At the a calculation of effective masses (r²SCAN on HSE06's structure, without spin-orbit coupling) level, PbSb2O6-type CaO₆Sb₂ (#162) shows a smallest principal effective mass of holes of 2.58 m0, a hole effective mass in the heaviest direction of 8.31 m0, an energy separation to the next band at the valence band maximum of 0.49 eV, a smallest r²SCAN direct gap between the first and second conduction bands near the band edge of 3.01 eV and a minimum splitting between the top two valence bands near the VBM of 0.13 eV.
According to DFT-PBEsol, BiO₄Pa (#141) has a formation energy of -2.71 eV/atom.
According to DFT (r2SCAN), CaCoGaSi (Cmcm) has a formation energy of -0.50 eV/atom.
According to r²SCAN+rVV10, B₂CrF₂O₃ (#36) has a maximum atomic magnetic moment μ_max of 3.08 μ_B, a saturation magnetization of 0.00 T and an energy change from FM to the most stable non-FM ordering of -1 meV per magnetic atom.